Na1 Nb1 Se2 (space group P-6m2) / HISS+SOC / bulk elastic modulus: 72 GPa